Q: What does r2SCAN give for Mg3MnNi2 in Fd-3m (remark: the magnetic order is undecided)?
A: The largest local moment is 3.39 μ_B, the net magnetization is 0.48 T, the abs(P(EF)) is 15 % and the E(lowest non-FM order) − E(FM) is 2 meV per magnetic atom.

Task: estimate the r2SCAN result for Y3IrGa3Si2 in P-62m.
Answer: Re εr at 633 nm wavelength 8.9 and imaginary part of the dielectric function at 633 nm 26

Q: What does r2SCAN+SOC give for C7H9Br4NTi in Aea2?
A: The band gap Eg including spin-orbit coupling (r2SCAN) is 2.41 eV.

Task: estimate the r2SCAN result for Co3Rh5 in Amm2.
Answer: shear elastic modulus 108 GPa and elastic modulus (E) 282 GPa

Task: estimate the r2SCAN result for Sc4Ir2Zn in R-3m.
Answer: average Bader charge of Sc 1.52 e, average Bader charge of Ir -2.70 e and average Bader charge of Zn -0.68 e

Task: estimate the PET-OMAD-S (machine-learned potential) result for AgGeSiP3 in Cm.
Answer: min. optical phonon freq. at Γ (imag. as negative) 67.15 cm⁻¹, isotropic average of the lattice thermal conductivity tensor at 300 K 9.336 W/m·K and average lattice thermal conductivity of the isotopically pure crystal at 300 K 9.493 W/m·K

Q: What does r2SCAN give for PtSi2 in Pnnm?
A: The reflectivity (450 nm) is 46 %, the reflectivity (550 nm) is 40 %, the reflectivity (633 nm) is 36 % and the reflectivity (650 nm) is 34 %.

Task: estimate the r2SCAN result for Zn3HgS2Se2 in R3m.
Answer: density ρ 5.663 g cm⁻³, ⟨dNN⟩ 2.414 Å, a 3.993 Å, c-axis length 39.42 Å and average Zn-site bond length (4 nearest neighbors) 2.427 Å

Q: What does r2SCAN give for Cu2HfTeSeS in C2/m?
A: The Eg (r2SCAN, no SOC) is 0.37 eV.

Q: What does r2SCAN give for LiAc2HS3 in Immm?
A: The occupied S 3p band centre relative to the VBM is -2.35 eV.

Task: estimate the r2SCAN result for Co2AlGe in Fm-3m.
Answer: magnetic moment 0.3 μ_B/atom

Q: What does r2SCAN with HSE06 band edges give for the O_i defect in silicon oxide phosphate in R-3 (at the chemical potential limit most favorable to the defect) (remark: further charges may be stable)?
A: The formation energy in the 0 charge state with the Fermi level at the valence band maximum is 3.70 eV, the formation energy in the -1 charge state with the Fermi level at the valence band maximum is 6.55 eV and the formation energy in the -2 charge state with the Fermi level at the valence band maximum is 10.86 eV.

Task: estimate the r2SCAN+rVV10 shifted to the HSE06 gap result for Tb6IrI10 in P-1.
Answer: static refractive index n(0) 2.97, high-frequency relative permittivity 8.82 and n at 589 nm 2.47

Task: estimate the BEEF-vdW result for Fe2Ni5Pd5 in Pmm2 (ordering with Pmm2 symmetry, 67% of pairs unlike).
Answer: magnetic moment 0.9 μ_B/atom

Q: What does r2SCAN+rVV10 give for TiNi2Al3 in P4/mmm (remark: doubtful: it includes the strain energy of another functional's geometry)?
A: The ΔHf is -0.6 eV atom⁻¹.

Q: What does HSE06 give for the N_O-N_O complex in rhombohedral lanthanum aluminate?
A: The Eb for neutral defects (positive means attraction) is 1.07 eV.

Q: What does PET-MAD-S 1.6 (machine-learned potential) give for In4N2PAs in Pm?
A: The ΔE vs. Pmm2 order is -50.73 meV atom⁻¹.

Q: What does r2SCAN+rVV10 give for RbFeNbTe3 in P21/m?
A: The computed band-gap energy is 0.0 eV.

Q: What does Boltzmann equation in the hybrid HSE06 give for Ca4Sb2Te in I-42d?
A: The relative weight of the Wigner coherence term in κ_lat at 300 K (BTE with the HSE06 hybrid functional) is 13.88 %, the κ_lat anisotropy (most conductive over least conductive direction) at T = 300 K in HSE06 is 1.14, the smallest eigenvalue of the HSE06 κl tensor at 300 K is 1.44 W/m·K, the mean fractional phonon linewidth ⟨Γ/ω⟩ at T = 300 K from HSE06 is 2.2 % and the average lattice thermal conductivity at 300 K from the Boltzmann transport equation (HSE06) is 1.51 W/m·K.

Task: estimate the r2SCAN result for TbNi3Ga2 in P6/mmm.
Answer: ε2 at 0.5 eV excluding the intraband (Drude) term 76, ε2 at 0.75 eV excluding the intraband (Drude) term 49, ε2 at 1 eV excluding the intraband (Drude) term 33, ε2 at 1.25 eV excluding the intraband (Drude) term 27, ε2 at 1.5 eV excluding the intraband (Drude) term 24 and ε2 at 2 eV excluding the intraband (Drude) term 21

Q: What does r2SCAN give for MnGeO3 in Pbca?
A: The computed Eg^dir is 1.21 eV.

Q: What does r2SCAN give for La4RuGa3 in Pmm2?
A: The La-5d N(EF) per eV per La atom is 0.73, the La-4f N(EF) per eV per La atom is 0.083, the Ru-4d N(EF) per eV per Ru atom is 0.38, the Ga-4s N(EF) per eV per Ga atom is 0.021 and the Ga-4p N(EF) per eV per Ga atom is 0.52.

Q: What does HSE06 give for Tl6Si2O7 in P-3?
A: The high-frequency relative permittivity is 4.24, the refr. index is 2.06, the birefringence Δn is 0.012, the sub-gap reflectivity R is 0.120 and the optical polarizability is 40.3 Å³ per formula unit.

Q: What does r2SCAN+D3(BJ) give for BiSb3S2Se2Te2 in Pm (-2.4% uniaxial strain parallel to [100])?
A: The computed minimum vertical band gap is 0.444 eV.

Q: What does r2SCAN with HSE06 band edges give for the V_O defect in NASICON-type RbSn2(PO4)3 (18f position, fractional coordinates 0.03, 0.83, 0.1, synthesis conditions most favouring the defect)?
A: The formation energy with the Fermi level at midgap is 1.34 eV.

Task: estimate the r2SCAN+rVV10 with HSE06 band edges result for the H_i defect in Ca2Sb in I4/mmm (at the chemical potential limit most favorable to the defect) (remark: further charges may be stable).
Answer: formation energy in the +1 charge state with the Fermi level at the valence band maximum -0.01 eV

Q: What does r2SCAN give for Ta13Nb3 in Amm2?
A: The wavelength of the reflectance dip is 560 nm and the R at the reflectance dip is 38 %.

Task: estimate the r2SCAN+SOC result for Ti4VCo3 in Pmmm.
Answer: orbital moment of V for a-axis magnetisation -0.018 μ_B and V orbital moment for magnetization along the b axis -0.017 μ_B

Task: estimate the r2SCAN+rVV10 result for TlYIn2Br6 in R3.
Answer: electron density-of-states effective mass 4.0 mₑ, effective density of states in the conduction band at 300 K 2e+20 per cm³, splitting between the lowest and second-lowest conduction bands 0.39 eV, effective mass of a hole (m*h) 3.3 mₑ, DOS effective mass m*_DOS (holes) 3.6 mₑ and valence-band effective DOS at 300 K 1.7e+20 per cm³

Q: What does DD-RSH-CAM give for the Li_Ca defect in triclinic CaGe2O5 (remark: further charges may be stable)?
A: The (0/-) level relative to the valence band maximum is 2.52 eV and the (0/-) level's depth below the conduction band minimum is 3.83 eV.

Q: What does r2SCAN+rVV10 give for InGe2SbTe5 in P3m1?
A: The computed band-gap energy is 0.0 eV.

Q: What does r2SCAN give for BaPrZnSbO6 in R3?
A: The density ρ is 7.04 g cm⁻³ and the signed distance to the hull of all other phases (positive above) is 36 meV atom⁻¹.